Q: What does r2SCAN give for In on Ga's site next to a vacancy of Ga in beta-Ga2O3 (C2/m) (remark: In_Ga–v_Ga can rearrange into a lower defect)?
A: The (0/-) charge transition level above the VBM is 0.45 eV and the (-/2-) charge transition level above the VBM is 1.28 eV.